Calculated properties

Compound & Space group & Case & Theory & Maximum electron drift velocity [10⁷ cm/s] & Percentage fall in electron velocity from its maximum on doubling the field [%] & Electron v$_d$ (100 kV/cm) [10⁷ cm/s] & Average electron velocity over the first 50 nm at 100 kV/cm [10⁷ cm/s] \\
\hline
AgAlCd$_2$Te$_4$ & No. 82 & bands: hse06, direction: fastest, kelvin: 300, field: 100, length: 50 & ensemble Monte Carlo (on r2SCAN's valleys corrected by HSE06) & 1.43 & 26 & 0.59 & 3.79 \\